DFT results

* Ni2Ta in Cmmm, #65: GGA-PBEsol unit cell volume 152.4 Å³, number of atoms in the cell 12, volume per atom 12.70 Å³
* Mg3Ge3V2O12 in R3, #146: r2SCAN+U unit cell volume (hexagonal axes) 589.2 Å³, number of formula units Z 3